First-principles data

crystal & symmetry & functional & heat of formation [eV/atom] \\
\hline
Mo2O4(P2O7) & Pnma & r²SCAN+U & -2.13 \\